* orthorhombic Ag7Ga2Al2 (space group Imm2, orthorhombic): DFT (r2SCAN) maximum ρλ over the transport axes 17.3 ×10⁻¹⁶ Ω m²
* hexagonal BiCoGaO6 (space group P6322, hexagonal): r2SCAN+U+rVV10 volumetric mass density 7.47 g/cm3, energy above the lowest-energy combination of other phases 180 meV per atom, D(E_F) 0.02 per eV per atom
* monoclinic YIr6B5 (space group C2/m, monoclinic): DFT (r2SCAN) modulus of rigidity (G) 98.0 GPa, modulus of elasticity 259 GPa, Poisson ratio (ν) 0.32, volumetric mass density 14 g/cm3, bulk modulus B 239 GPa, universal anisotropic index 1.2
* tetragonal LaPt2Si2(101) (space group P4/nmm, tetragonal), top layer half a plane of La, then PtSi: DFT (r2SCAN) half the trace of the surface stress tensor (tensile positive) 1.5 N/m
* monoclinic ScSe2 (space group C2/m, monoclinic): DFT (r2SCAN) ΔH_f -1.6 eV per atom
* Mg3NiPd12 (space group P4/mmm): DFT (r2SCAN) Ni 3d PDOS per atom integrated over occupied states 8.7, occupied Ni 3d band centre relative to E_F -1.93 eV, Pd 4d PDOS per atom integrated over occupied states 9.4, occupied Pd 4d band centre relative to E_F -2.64 eV
* SrCaSi (space group Pnma), Si vacancy: hybrid DFT (HSE06) (remark: further charges may be stable) charge-state transition level (+2/+1) referenced to the VBM 0.78 eV, charge-state transition level (+2/+1) under the CBM 0.07 eV
* rhombohedral Co2NiRhAl4 (space group R-3m, rhombohedral): DFT (r2SCAN) (remark: metallic, and in good metals electrons carry most of the heat) B/G 1.61, longitudinal sound velocity 6.99 km/s, transverse sound velocity 4.07 km/s, v_m 4.52 km/s, Debye temp. 585 K, κ_L,min 1.6 W m⁻¹ K⁻¹
* orthorhombic CsCNSe(010) (space group Pnma, orthorhombic), 15.9 Å thick: hybrid DFT (HSE06) CBM depth below vacuum 1.1 eV
* tetragonal Fr2TaOCl5 (space group I4mm, tetragonal): DFT-PBEsol (remark: without LO-TO splitting) highest optical phonon frequency at Γ 904 cm^-1
* Sr3GaTi2O9 (space group P-3m1): DFT (r2SCAN) computed energy gap 0.0 eV
* ilmenite AgSbO3: DFT (r2SCAN) (remark: has imaginary modes; without LO-TO splitting) highest optical phonon frequency at Γ 648 cm^-1
* monoclinic Cu2NbO4F (space group C2, monoclinic): DFT (r2SCAN) computed smallest direct gap 1.43 eV
* tetragonal CrPd12Pt3 (space group P4/mmm, tetragonal): DFT (r2SCAN) Cr 3d PDOS per atom integrated over occupied states 4.7, occupied Cr 3d band centre relative to E_F -1.95 eV, Pd 4d PDOS per atom integrated over occupied states 9.3, occupied Pd 4d band centre relative to E_F -2.72 eV, Pt 5d PDOS per atom integrated over occupied states 9.0, occupied Pt 5d band centre relative to E_F -2.95 eV
* monoclinic Sr2(CN2)Cl2 (space group C2/m, monoclinic): DFT (r2SCAN) specific heat capacity at constant volume c_V (T = 298 K) 0.492 J/g·K
* tetragonal MoMn3AlAs4 (space group P4/m, tetragonal): r2SCAN+rVV10 volumetric mass density 6.49 g/cm3, energy above the lowest-energy combination of other phases 155 meV per atom, cohesive energy 3.90 eV per atom, D(E_F) 0.36 per eV per atom
* monoclinic YO(OH) (space group P21/m, monoclinic), free holes: r2SCAN+SOC maximum power factor per unit relaxation time (PF/τ) at 300 K 8.8 ×10¹⁰ W/(m K² s), maximum power factor per unit relaxation time (PF/τ) at 600 K 20 ×10¹⁰ W/(m K² s), maximum power factor per unit relaxation time (PF/τ) at 900 K 37 ×10¹⁰ W/(m K² s)
* monoclinic Ca2WO5 (space group P21/c, monoclinic): DFT (r2SCAN) binding energy per atom relative to free atoms (SOC included) 6.19 eV per atom
* tetragonal Co2NiPt (space group I-4m2, tetragonal): DFT (r2SCAN) σ_abs/V for a small spherical nanoparticle in water at λ = 400–700 nm 11 μm²/μm³, σ_abs/V for a small spherical nanoparticle in water at λ = 700–1350 nm 3.6 μm²/μm³
* hexagonal PuZrB4 (space group P6/mmm, hexagonal): DFT (r2SCAN) net spin moment 0.0 μB/atom
* monoclinic Zr2Mo3Ge4 (space group P21/c, monoclinic): DFT (r2SCAN) Drude plasma frequency 2.74 eV, v_F,rms 2.74 ×10⁵ m/s, ρ_0 × λ 19.1 ×10⁻¹⁶ Ω m², plasma frequency along the direction where it is lowest 2.47 eV, largest principal value of ω_p 2.95 eV, ρλ along the most favorable axis 17.0 ×10⁻¹⁶ Ω m²
* orthorhombic TlLaGeSe4 (space group Pbca, orthorhombic), praseodymium incorporated on the lanthanum sublattice, under the most favorable growth conditions for the defect: r2SCAN+rVV10 with HSE06 band edges (remark: Its formation energy is below zero at every Fermi level, so either the crystal takes up this defect in bulk, or a competing phase that would limit it isn't listed) formation energy E_f of the defect with charge 0 for a Fermi level at the top of the valence band -0.16 eV
* hexagonal LaSiC6 (space group P6/mmm, hexagonal): r2SCAN+D4 energy above the lowest-energy combination of other phases 19 meV per atom, D(E_F) 0.24 per eV per atom
* orthorhombic Y2MoO6 (space group P212121, orthorhombic): DFT (r2SCAN) ΔH_f -3.2 eV per atom